Computed values

PbHf2O6 (space group P42/mnm) by DFT-r2SCAN -> crystal density 9.32 g/cm³, E_hull (compound itself excluded from the hull) 52 meV per atom, cohesive energy 6.42 eV per atom
Ca2Cu7Al (space group P-4m2) by DFT-r2SCAN -> PDOS(E_F) of calcium 3d orbitals per eV per atom of Ca 0.36, PDOS(E_F) of copper 3d orbitals per eV per atom of Cu 0.10, PDOS(E_F) of aluminum 3p orbitals per eV per atom of Al 0.72